1. La6MnZnN2 (I4/mmm), +1.2% biaxial strain in the (110) plane: MACE-MPA-0 (machine-learned potential) softest optical mode frequency at q = 0 (negative if unstable) 43.25 cm^-1
2. GaCuRhSc (F-43m, #216): r²SCAN minimum Rh–Ga interatomic distance 2.68 angstrom, minimum Sc–Cu interatomic distance 2.68 angstrom, minimum Sc–Rh interatomic distance 2.68 angstrom
3. Ti6CN (P-31c, #163): r²SCAN elastic modulus c11 234 GPa, elastic modulus c12 143 GPa, elastic modulus c13 93.0 GPa, elastic modulus c33 302 GPa, elastic modulus c44 59.2 GPa, elastic modulus c15 -31.3 GPa
4. GaAuCuMg3Y3 (P-6, #174): r²SCAN bulk modulus B_0 68 GPa
5. Sr2SiO4 (strontium orthosilicate) (I4/mmm, #139): TM formation enthalpy -2.98 eV per atom [experiment: Sr2SiO4 (phase not stated): formation enthalpy -2302.9 kJ/mol (298 K)]
6. C4H10CaN2O5 (P-1, #2): r2SCAN+rVV10 elastic modulus c45 1.8 GPa, elastic modulus c46 0.5 GPa, elastic modulus c56 2.1 GPa
7. Hf3CeO8 (P-1, #2), O interstitial (O(i)): r2SCAN with HSE06 band edges charge-state transition level (+2/+1) under the CBM 3.38 eV, charge-state transition level (+1/0) referenced to the VBM 0.76 eV, charge-state transition level (+1/0) under the CBM 3.17 eV, charge-state transition level (0/-2) referenced to the VBM 2.13 eV, charge-state transition level (0/-2) under the CBM 1.79 eV
8. gallosilicate sodalite Ga3Na4Si3O12Cl: r²SCAN (remark: signs depend on the cell's orientation) Pockels tensor component r41 (electronic part) -0.56 pm/V